First-principles data

When the (11-20) PdIrBaO₆ surface [P312] (7.8 Å film) is calculated with hybrid DFT (HSE06) (remark: doubtful: it includes the strain energy of another functional's geometry), the specific surface energy is 1.06 J/m2.